DFT results

| Compound | Space group | Theory | Remark | RPA energy difference ΔE = E(AFM) − E(FM) [meV per magnetic atom] |
|---|---|---|---|---|
| monoclinic O9 P2 Sr2 V1 | Cc | the RPA on the spins' coupling (on r2SCAN+U's orbitals) | too small to rank the orders | 0.0 |
| hexagonal Mn1 O7 P2 | P6$_3$/m | the RPA on the spins' coupling (on r2SCAN+U's orbitals) | too small to rank the orders | 1 |